Al₃Ni₅ (No. 65); r2SCAN meta-GGA; mass density 6.85 g/cm³; energy relative to competing phases -9 meV atom⁻¹; crystal binding energy relative to isolated atoms 4.81 eV per atom; total DOS at the Fermi energy 0.47 per eV per atom [measured: density 6.7 g/cm³]
TaO(PO4) (P41); r2SCAN meta-GGA; mass density 5.39 g/cm³; crystal binding energy relative to isolated atoms 6.42 eV per atom
ordered Zn₀.₇₅Cd₀.₂₅S (No. 215); DFT-LDA; mass density 4.553 g/cm³; ⟨dNN⟩ 2.330 Å; unit cell dimension a 5.421 Å; average distance from Zn to its 4 nearest neighbors 2.310 Å; average distance from Cd to its 4 nearest neighbors 2.467 Å
CoAl(BO3)2 (R-3); DFT (PBE); mass density 4.16 g/cm³; energy relative to competing phases 77 meV atom⁻¹; crystal binding energy relative to isolated atoms 6.10 eV per atom
CuCo₄Zr (No. 216); r2SCAN meta-GGA; mass density 8.49 g/cm³; energy relative to competing phases 55 meV atom⁻¹; crystal binding energy relative to isolated atoms 4.85 eV per atom; total DOS at the Fermi energy 1.02 per eV per atom
Sr₂KSbI₂ (No. 164); r2SCAN meta-GGA; mass density 3.93 g/cm³; energy relative to competing phases 1 meV atom⁻¹; crystal binding energy relative to isolated atoms 3.21 eV per atom
Cs2AgSb (Cmcm); r2SCAN meta-GGA; mass density 4.84 g/cm³; crystal binding energy relative to isolated atoms 2.20 eV per atom
Rb₆Cs₂Sb₂O₉ (No. 12); r2SCAN meta-GGA; mass density 4.21 g/cm³; crystal binding energy relative to isolated atoms 3.52 eV per atom
CrLi₃O₄ (No. 31); r2SCAN meta-GGA; mass density 2.74 g/cm³; energy relative to competing phases -41 meV atom⁻¹; crystal binding energy relative to isolated atoms 4.65 eV per atom
Cu3VSe4 (P-43m); r2SCAN meta-GGA; mass density 5.32 g/cm³; energy relative to competing phases -131 meV atom⁻¹; crystal binding energy relative to isolated atoms 3.88 eV per atom
CrNiKF₆ (No. 216); DFT (PBE); mass density 3.52 g/cm³; energy relative to competing phases 29 meV atom⁻¹; crystal binding energy relative to isolated atoms 4.24 eV per atom
K₃Sb₂Te₃ (No. 146); r²SCAN+rVV10; mass density 3.69 g/cm³; energy relative to competing phases 96 meV atom⁻¹; crystal binding energy relative to isolated atoms 2.70 eV per atom
AlRhLiSi (No. 216); r2SCAN meta-GGA; mass density 5.38 g/cm³; crystal binding energy relative to isolated atoms 4.46 eV per atom; total DOS at the Fermi energy 0.236 per eV per atom
BiTeI (No. 156); rev-vdW-DF2; mass density 6.70 g/cm³; energy relative to competing phases -32 meV atom⁻¹ [measured: density 6.91 g/cm³]
Zn₃Cs₂TeS₃ (No. 9); r²SCAN+rVV10; mass density 4.61 g/cm³
WC-type HfS; r2SCAN meta-GGA; mass density 10.22 g/cm³; energy relative to competing phases -154 meV atom⁻¹; total DOS at the Fermi energy 0.05 per eV per atom
HfTaCo2 (Fm-3m); DFT (PBEsol); mass density 13.66 g/cm³; total DOS at the Fermi energy 0.84 per eV per atom
TiSi₂ (No. 140); DFT (PBEsol); mass density 3.674 g/cm³; ⟨dNN⟩ 2.598 Å; unit cell dimension a 6.096 Å; length of lattice vector c 5.063 Å; mean Si-site bond distance (CN = 5) 2.638 Å [measured: TiSi2 (C54, Fddd): density 4.12 g/cm³ (calculated from lattice constants, X-ray)]
rocksalt SnAs; r2SCAN meta-GGA; mass density 6.77 g/cm³; crystal binding energy relative to isolated atoms 3.11 eV per atom; total DOS at the Fermi energy 0.307 per eV per atom
kesterite ZnCu₂SiSe₄; DFT (PBE); mass density 5.10 g/cm³; crystal binding energy relative to isolated atoms 3.30 eV per atom [measured: ZnCu2SiSe4 (orthorhombic, Pmn21): density 5.22 g/cm³]
trirutile WV₂O₆; r²SCAN+rVV10; mass density 6.75 g/cm³; energy relative to competing phases -25 meV atom⁻¹; crystal binding energy relative to isolated atoms 6.52 eV per atom [measured: density 6.64 g/cm³ (trirutile, powder, X-ray density)]
WTiB₄ (No. 191); r2SCAN meta-GGA; mass density 8.88 g/cm³; energy relative to competing phases 122 meV atom⁻¹; crystal binding energy relative to isolated atoms 6.86 eV per atom; total DOS at the Fermi energy 0.33 per eV per atom
EuBrF (No. 129); BEEF-vdW; mass density 5.97 g/cm³
LiCsAs₂O₆ (No. 1); r2SCAN meta-GGA; mass density 3.89 g/cm³; energy relative to competing phases 40 meV atom⁻¹; crystal binding energy relative to isolated atoms 4.16 eV per atom